Simulation summary

BaV2(P2O7)2 [P-1], (010) surface, ending in half a plane of Ba over O, from the bulk band edges by r²SCAN+U => surface electron affinity 3.29 eV
BiAuCaSr [F$\bar{4}$3m, cubic], (111)-oriented surface, outermost layer half a layer of Au, subsurface Ca, from the bulk band edges by r²SCAN+rVV10 => surface electron affinity 2.81 eV
C$_{6}$H$_{8}$Cl$_{2}$CuN$_{2}$ [C2/m, monoclinic], (20$\bar{1}$)-oriented surface, outermost layer Cl, subsurface 2 H, from the bulk band edges by HSE06 => surface electron affinity 4.78 eV
PbMn2Cl6 [P-31m], (11-20) surface, 9.7 Å film by r²SCAN => surface electron affinity 3.69 eV
ZrCu$_{2}$Na$_{2}$S$_{4}$ [C2/m, monoclinic], (20$\bar{1}$)-oriented surface, outermost layer Cu, subsurface Na, from the bulk band edges by r²SCAN => surface electron affinity 3.88 eV
PrSO$_{4}$Cl [P2$_{1}$/c, monoclinic], (11$\bar{2}$)-oriented surface, outermost layer O, subsurface O, from the bulk band edges by r²SCAN (remark: 4f levels left out) => surface electron affinity 2.89 eV
NdBO3 [Pnma], (100) surface, ending in BO3 over Nd, from the bulk band edges by HSE06 (remark: 4f levels left out) => surface electron affinity 0.75 eV
jimboite (Mn$_{3}$B$_{2}$O$_{6}$), (010)-oriented surface, outermost layer O, subsurface B, 2 O and 3 Mn, from the bulk band edges by HSE06 => surface electron affinity 2.87 eV
BeCdSn2P4 [I-4], (121) facet, terminated by a half-occupied layer of P, with Sn beneath, from the bulk band edges by HSE06 => surface electron affinity 3.91 eV
WInO$_{4}$ [P2$_{1}$/c, monoclinic], (11$\bar{1}$)-oriented surface, outermost layer O, subsurface O and In$_{2}$W$_{2}$O$_{4}$, from the bulk band edges by r²SCAN+U => surface electron affinity 4.55 eV
AgBSe$_{2}$ [I$\bar{4}$2d, tetragonal], (101)-oriented surface, outermost layer Se, subsurface B, from the bulk band edges by r²SCAN => surface electron affinity 3.48 eV
K2NiF4-type Ca$_{2}$GeO$_{4}$ [I4/mmm, tetragonal], (110)-oriented surface, outermost layer half a layer of O, subsurface Ca$_{2}$GeO$_{2}$, from the bulk band edges by r²SCAN => surface electron affinity 2.50 eV